Computed values

r²SCAN with HSE06 band edges gives niobium replacing hafnium (Nb(Hf)) in Hf2N2O (space group I4/mmm) (remark: further charges may be stable) a number of unpaired electrons in the +1 charge state of 0.00 and a number of unpaired electrons in the 0 charge state of 1. r²SCAN+rVV10 with HSE06 band edges predicts that a tellurium-on-zinc antisite (Te(Zn)) in Cd7Te8Zn (space group F-43m) has a number of unpaired electrons in the +2 charge state of 0.00, a number of unpaired electrons in the +1 charge state of 1, a number of unpaired electrons in the 0 charge state of 0.00, a number of unpaired electrons in the -1 charge state of 1 and a number of unpaired electrons in the -2 charge state of 0.00. r²SCAN with HSE06 band edges gives K on Sc's site in KScO2 (space group R-3m) (remark: further charges may be stable) a number of unpaired electrons in the -1 charge state of 1 and a number of unpaired electrons in the -2 charge state of 0.00. r²SCAN with HSE06 band edges predicts that an oxygen vacancy defect (Vac(O)) in O3Sr2Zn (space group Pnma) (4c position, (x, y, z) = (0.17, 0.25, 0.77)) (remark: further charges may be stable) has a number of unpaired electrons in the +2 charge state of 0.00, a number of unpaired electrons in the +1 charge state of 1 and a number of unpaired electrons in the 0 charge state of 0.00. r²SCAN with HSE06 band edges gives Ni on Sn's site in ilmenite-type ZnSnO3 (space group R-3) (remark: further charges may be stable) a number of unpaired electrons in the 0 charge state of 0.00, a number of unpaired electrons in the -1 charge state of 1 and a number of unpaired electrons in the -2 charge state of 2. r²SCAN with HSE06 band edges gives magnesium at an interstitial site (Mg(i)) in cubic diamond (C) (remark: further charges may be stable) a number of unpaired electrons in the +2 charge state of 0.00, a number of unpaired electrons in the +1 charge state of 1 and a number of unpaired electrons in the 0 charge state of 0.00. r²SCAN with HSE06 band edges predicts that an oxygen vacancy defect (Vac(O)) in CO5Sr3 (space group I4/mcm) (Wyckoff 16l, x/a = 0.12, y/b = 0.62, z/c = 0.33) (remark: further charges may be stable) has a number of unpaired electrons in the +2 charge state of 0.00, a number of unpaired electrons in the 0 charge state of 0.00 and a number of unpaired electrons in the -1 charge state of 1. r²SCAN with HSE06 band edges gives chromium replacing zinc (Cr(Zn)) in AgGaS3Zn (space group Cm) a number of unpaired electrons in the +1 charge state of 3, a number of unpaired electrons in the 0 charge state of 4 and a number of unpaired electrons in the -1 charge state of 5. r²SCAN with HSE06 band edges gives niobium replacing tungsten (Nb(W)) in Mg3N4W (space group Pmn2_1) a number of unpaired electrons in the +3 charge state of 0.00, a number of unpaired electrons in the +2 charge state of 1, a number of unpaired electrons in the 0 charge state of 1 and a number of unpaired electrons in the -1 charge state of 0.00. r²SCAN+rVV10 with HSE06 band edges gives sulfur replacing chlorine (S(Cl)) in C8H20Cl4N2Pb (space group P2_1/c) (4e site (0.04, 0.69, 0.22)) (remark: further charges may be stable; By its imaginary polar vibration the perfect crystal would distort at 0 K, and these numbers are for the undistorted form) a number of unpaired electrons in the 0 charge state of 1 and a number of unpaired electrons in the -1 charge state of 0.00. r²SCAN with HSE06 band edges predicts that Li on Zn's site in Zn3BeS4 (space group I-42m) (site 2a at 0 0 0) (remark: further charges may be stable) has a number of unpaired electrons in the 0 charge state of 1 and a number of unpaired electrons in the -1 charge state of 0.00. r²SCAN with HSE06 band edges gives O vacancy in monoclinic AlNbO4 (space group C2/m) (site 4i at 0.37 0 0.81) a number of unpaired electrons in the +2 charge state of 0.00 and a number of unpaired electrons in the +1 charge state of 1.